DFT results

At the r2SCAN level, tetragonal V6Au2CN in P4/mmm shows a shear modulus of 131 GPa, a Young's modulus of 321 GPa, a Poisson ratio of 0.22, a density of 9.40 g/cm³, a hydrostatic bulk modulus of 192 GPa and a universal anisotropy index of 0.09.
At the GFN1-xTB (tight binding) level, trigonal Sn6SiC in P3m1 ((0001) in-plane biaxial strain of +1.5%, no out-of-plane cell relaxation) shows a lowest optical phonon at the zone centre (negative if imaginary) of -37.84 cm⁻¹.
At the r2SCAN level, spinel MgRh2O4 in Fd-3m shows a highest NQR line (O) of 0.381 MHz.
At the r2SCAN level, tetragonal Nb5Ge2Sb in I4/mcm shows a nearest neighbours (Nb–Ge) of 2.64 Å and a nearest neighbours (Nb–Sb) of 2.85 Å.